Calculated properties

vertical PtSTe/HfS$_{2}$ heterostructure of monolayers; r2SCAN+rVV10 with HSE06 band edges (remark: unreliable, as it has next to no gap; this method failed a lab check: barrier for holes); valence band lineup (HfS$_{2}$ measured from PtSTe) -1.74 eV
vertical PtSTe/MoSTe heterostructure of monolayers; r2SCAN+rVV10 with HSE06 band edges (remark: this method failed a lab check: barrier for holes); valence band lineup (MoSTe measured from PtSTe) 0.118 eV
vertical WS$_{2}$/BiITe heterostructure of monolayers; r2SCAN+rVV10 with HSE06 band edges (remark: this method failed a lab check: barrier for holes); valence band lineup (BiITe measured from WS$_{2}$) 0.0601 eV
GeH on SnS; r2SCAN+rVV10 with HSE06 band edges (remark: this method failed a lab check: barrier for holes); valence band lineup (SnS measured from GeH) 0.052 eV